Calculations on H at an interstitial site (H_i) in tetragonal yttrium orthoniobate (in the growth environment that most promotes this defect) with r2SCAN with HSE06 band edges yield a formation energy with Fermi level at valence band top (charge +1) of -1.80 eV, a formation energy with Fermi level at valence band top (charge 0) of 2.51 eV and a formation energy with Fermi level at valence band top (charge -1) of 6.29 eV.
Calculations on CsRuIO6 (P312, trigonal) with r2SCAN yield an electron effective mass of 22.00 m_e.